DFT (r2SCAN) predicts that Cd2PtBa (Cmcm) has a small-sphere absorption in water over the 400–700 nm range of 22 μm²/μm³ and a small-sphere absorption in water over the 700–1350 nm range of 6.8 μm²/μm³. DFT (r2SCAN) gives Ta5Ru4Rh (P4/mmm) an enthalpy of formation of -0.4 eV/atom. rVV10 predicts that Mo3S3Se2Te (P3m1) (uniaxially strained by +0.8% along [1-100]) has a softest optical mode frequency at q = 0 (negative if unstable) of 19.94 cm⁻¹. PBEsol+SOC gives Cu2PtMn (P4/mmm) (at a pressure of 5 GPa) a magnetic moment of 1.1 μB/atom. r2SCAN+rVV10 gives C12H10F3N3O (P-1) an average net Bader charge per C atom of 0.41 e, an average net Bader charge per H atom of 0.12 e, an average net Bader charge per O atom of -1.25 e, an average net Bader charge per N atom of -0.97 e and an average net Bader charge per F atom of -0.69 e. PBE0 predicts that Mg on Sc's site next to a vacancy of Sc in cubic Sc2O3 (Ia-3) (remark: Mg_Sc–v_Sc(+1) can rearrange into a lower defect; the host may rearrange around Mg_Sc–v_Sc(+1); the host may rearrange around v_Sc(+1)) has a binding energy of the complex (> 0 is attractive) for (Mg_{Sc}-V_{Sc})[+1] from Mg_{Sc}[0] + V_{Sc}[+1] of 0.97 eV. DFT-PBEsol predicts that Zn2AgBa (R-3m) has a Debye characteristic temperature from elastic data of 174.2 K. r2SCAN+U gives WLa2NaO6 (P2_1/c) an antiferromagnetic ordering temperature of 4.3 K, a mean-field critical temperature of 6.1 K, a Curie-Weiss temperature θCW of 3.5 K, a magnon bandwidth of 5.6 meV, a maximum spin wave speed c_max of 1.0 km s⁻¹ and a minimum magnon velocity v_min of 0.41 km s⁻¹.